HSEsol predicts that NdAgTe2 in P-3m1 has a cell volume V (4 atoms) of 116.8 Å³ and a volume per atom of 29.19 Å³.

DFT-r2SCAN gives Al12Si in Im-3 a volume of the unit cell of 430.8 Å³ and a number of atoms in the cell of 26.

DFT (LDA) predicts that Rb2TeSeS4 in P1 has a unit cell volume of 229.2 Å³ and a number of formula units Z of 1.

DFT-HSE06 predicts that Cd2Zn3S2Te3 in R3m has a unit cell volume (hexagonal axes) of 827.0 Å³ and a number of formula units Z of 3.

DFT-PBEsol gives Cs4LiI5 in R-3m a unit cell volume (hexagonal axes) of 1460 Å³ and a number of formula units Z of 3.

DFT-r2SCAN gives CaScAs in P4/nmm a cell volume (6 atoms) of 140.2 Å³ and a volume per atom of 23.36 Å³.

HSE06+D3(BJ) gives ZrSeHCl in R3m a volume of the conventional unit cell (hexagonal axes) of 203.5 Å³ and a number of atoms in the cell of 12.

PET-MAD-S 1.6 (machine-learned potential) predicts that NbRu8 in I4/mmm has a unit-cell volume (Z = 2) of 253.2 Å³ and a volume per atom of 14.07 Å³.

DFT-PBEsol predicts that GeSi2N4 in Pm has a cell volume V of 155.1 Å³, a number of formula units Z of 2 and a volume per atom of 11.08 Å³.

DFT-HSE06 gives LiRaSeF in P4/nmm a volume of the conventional unit cell of 183.2 Å³ and a number of atoms in the cell of 8.

DFT-r2SCAN gives CuAl3 in Pm-3m a cell volume V (Z = 1) of 58.74 Å³.

DFT-HSE06 gives Zr4Ti2TaBi in Amm2 a unit-cell volume of 337.6 Å³, a number of formula units Z of 2 and a volume per atom of 21.10 Å³.

PET-OMAD-S (machine-learned potential) predicts that Sr8Cd2In2SnSi3 in Fmm2 has a volume of the unit cell of 2016 Å³ and a number of formula units Z of 4.

DFT-r2SCAN gives tetragonal double perovskite Sr2GaSbO6 a unit cell volume of 244.0 Å³ and a number of formula units Z of 2.

DFT-PBEsol gives Y2Al3N5 in I4/mmm a volume of the conventional unit cell (20 atoms) of 224.3 Å³ and a volume per atom of 11.21 Å³.

PET-MAD-S 1.6 (machine-learned potential) gives rock salt scandium antimonide a cell volume V of 204.8 Å³ and a number of formula units Z of 4.

rVV10 gives Ge3BrI5 in P3m1 a cell volume of 319.6 Å³ and a number of atoms in the cell of 9.

DFT-PBEsol predicts that ordered LiBeAs0.5Sb0.5 in P-6m2 has a volume of the conventional unit cell (6 atoms) of 102.1 Å³ and a volume per atom of 17.02 Å³.

DFT-PBEsol predicts that aluminum arsenide has a unit cell volume of 183.4 Å³ and a number of formula units Z of 4.

PET-OMAD-S+D3(BJ) (machine-learned potential) predicts that Hg3Se2S in Cm has a unit-cell volume (Z = 2) of 320.9 Å³.

MACE-MPA-0 (machine-learned potential) gives NbPS in Immm a unit-cell volume of 195.4 Å³, a number of formula units Z of 4 and a volume per atom of 16.29 Å³.

SCAN gives Mg2PbZnTe4 in Pm a cell volume V (Z = 1) of 268.9 Å³ and a volume per atom of 33.61 Å³.

mBEEF predicts that Mg2AuN in R3m has a unit-cell volume (hexagonal axes, 12 atoms) of 168.9 Å³.

PET-OMAD-S (machine-learned potential) predicts that Ti3Sn in Pmmn has a conventional cell volume of 139.0 Å³ and a number of formula units Z of 2.